{"compound": "LaPd2P2", "space_group": "P4/nmm, No. 129", "method": "DFT (r2SCAN)", "energy above the convex hull [meV atom⁻¹]": 33, "cohesive energy (E_coh) [eV atom⁻¹]": 4.85, "N(E_F) [per eV per atom]": 0.29, "γ_bare [mJ/(mol K²)]": 3.45, "density [g/cm^3]": 7.62}
{"compound": "HfZr2N", "space_group": "Cmc2_1, No. 36", "method": "DFT (r2SCAN)", "energy above the convex hull [meV atom⁻¹]": 16, "cohesive energy (E_coh) [eV atom⁻¹]": 6.66, "N(E_F) [per eV per atom]": 0.61, "γ_bare [mJ/(mol K²)]": 5.72, "density [g/cm^3]": 8.69, "ΔE_f with SOC [eV atom⁻¹]": -1.030}
{"compound": "GeSiTe3", "space_group": "P-31m, No. 162", "method": "r2SCAN+rVV10", "energy above the convex hull [meV atom⁻¹]": 10, "cohesive energy (E_coh) [eV atom⁻¹]": 3.34, "N(E_F) [per eV per atom]": 0.46, "γ_bare [mJ/(mol K²)]": 5.45, "density [g/cm^3]": 5.54, "ΔE_f with SOC [eV atom⁻¹]": -0.064}
{"compound": "V2Cr2Al", "space_group": "C2/m, No. 12", "method": "DFT (r2SCAN)", "energy above the convex hull [meV atom⁻¹]": 111, "cohesive energy (E_coh) [eV atom⁻¹]": 4.06, "N(E_F) [per eV per atom]": 0.09, "γ_bare [mJ/(mol K²)]": 1.10, "density [g/cm^3]": 5.61}
{"compound": "quadruple perovskite PrCu3Ru4O12", "method": "r2SCAN+U", "energy above the convex hull [meV atom⁻¹]": 18, "N(E_F) [per eV per atom]": 0.28, "γ_bare [mJ/(mol K²)]": 13.2, "density [g/cm^3]": 7.33, "net magnetic moment excluding 4f moments [μB per formula unit]": 8}
{"compound": "Tl2Np2PuS6", "space_group": "C2/m, No. 12", "method": "r2SCAN+rVV10", "energy above the convex hull [meV atom⁻¹]": 59, "cohesive energy (E_coh) [eV atom⁻¹]": 4.91, "N(E_F) [per eV per atom]": 0.24, "γ_bare [mJ/(mol K²)]": 6.3, "density [g/cm^3]": 6.93, "ΔE_f with SOC [eV atom⁻¹]": -1.512}
{"compound": "Ba2ZnSb2", "space_group": "Ibam", "method": "r2SCAN+rVV10", "heat capacity at constant volume (50 K) [J/(mol K)]": 70.0, "heat capacity at constant volume (100 K) [J/(mol K)]": 105.5, "heat capacity at constant volume (200 K) [J/(mol K)]": 119.5, "heat capacity at constant volume (298 K) [J/(mol K)]": 122.0, "heat capacity at constant volume (600 K) [J/(mol K)]": 124.0, "heat capacity at constant volume (1000 K) [J/(mol K)]": 124.5}
{"compound": "CdS", "space_group": "P4_2/mnm, No. 136", "method": "r2SCAN+rVV10", "S_vib at 50 K [J/(mol K)]": 14.2, "S_vib at 100 K [J/(mol K)]": 30.8, "S_vib at 200 K [J/(mol K)]": 56.6, "S_vib at 298 K [J/(mol K)]": 74.4, "S_vib at 600 K [J/(mol K)]": 108.0, "S_vib at 1000 K [J/(mol K)]": 133.0, "observed": "CdS (wurtzite, P63mc): standard entropy 71 J/(mol K) (298 K)"}
{"compound": "CsCl-type LaAg", "method": "DFT (r2SCAN)", "energy above the convex hull [meV atom⁻¹]": 8, "cohesive energy (E_coh) [eV atom⁻¹]": 3.66, "N(E_F) [per eV per atom]": 0.75, "γ_bare [mJ/(mol K²)]": 3.52, "density [g/cm^3]": 7.37, "observed": "Sommerfeld coefficient 9.9 mJ/(mol K²)"}
{"compound": "NdOF", "space_group": "Pnma, No. 62", "method": "DFT (r2SCAN)", "heat capacity at constant volume (50 K) [J/(mol K)]": 13.2, "heat capacity at constant volume (100 K) [J/(mol K)]": 32.4, "heat capacity at constant volume (200 K) [J/(mol K)]": 54.6, "heat capacity at constant volume (298 K) [J/(mol K)]": 63.6, "heat capacity at constant volume (600 K) [J/(mol K)]": 71.7, "heat capacity at constant volume (1000 K) [J/(mol K)]": 73.8}
{"compound": "SiN0.064 glass (2.399 g/cc)", "method": "r2SCAN+rVV10", "remark": "a learned potential made the glass", "vibrational entropy at 300 K [k_B per atom]": 2.39, "ZPE [meV atom⁻¹]": 62.5}
{"compound": "Sr2FeReO6", "space_group": "C2/m, No. 12", "method": "r2SCAN+U", "energy above the convex hull [meV atom⁻¹]": 0.0, "N(E_F) [per eV per atom]": 0.22, "γ_bare [mJ/(mol K²)]": 5.1, "density [g/cm^3]": 6.85, "ΔE_f with SOC [eV atom⁻¹]": -2.483}
{"compound": "hexagonal MoP", "method": "DFT (r2SCAN)", "coefficient of linear expansion at 300 K averaged over the three principal axes [10⁻⁶/K]": 5.449, "Grüneisen constant γ at 300 K": 1.504, "C_p at 300 K [J/(mol K)]": 42.96, "entropy S at T = 298.15 K [J/(mol K)]": 41.38}
{"compound": "Co2Ag2CuRu", "space_group": "C2/m, No. 12", "method": "PBEsol+DMFT", "γ_el [mJ/(mol K²)]": 93.78}
{"compound": "Sr2AgAl7", "space_group": "P-4m2, No. 115", "method": "DFT (r2SCAN)", "energy above the convex hull [meV atom⁻¹]": 19, "cohesive energy (E_coh) [eV atom⁻¹]": 3.43, "N(E_F) [per eV per atom]": 0.25, "γ_bare [mJ/(mol K²)]": 5.9, "density [g/cm^3]": 3.56}
{"compound": "CaPdAs", "space_group": "P-6m2", "method": "DFT (r2SCAN)", "energy above the convex hull [meV atom⁻¹]": 0.0, "cohesive energy (E_coh) [eV atom⁻¹]": 4.08, "N(E_F) [per eV per atom]": 0.42, "γ_bare [mJ/(mol K²)]": 3.00, "density [g/cm^3]": 5.78}